Crystal; Symmetry; Case; Theory; Remark; Result
LaThTe2Cl3; Cmcm, #63; -; r²SCAN+rVV10; -; energy above competing phases 21 meV/atom
K5Ag3F12; P-1, #2; -; r2SCAN; -; "largest atomic moment 0.79 μB; magnetisation 0.00 T"
LiWO2(PO4); P1; -; r2SCAN; -; "density 5.46 g/cm³; energy above competing phases 110 meV/atom; cohesive energy 5.62 eV/atom"
HfSiO4; I41/amd; at 6 GPa; PBE; doubtful; hole mass (harmonic mean over directions) 2.359 m_e